When Ca1 H1 Na1 O1 [Pm] is calculated with r2SCAN+rVV10, the cell volume V is 1091 Å³, the number of atoms in the cell is 80 and the volume per atom is 13.64 Å³. We ran DFT (PBEsol) on Al3 Cu1 [Pm-3m] and found that its cell volume V is 59.02 Å³ and its number of formula units Z is 1.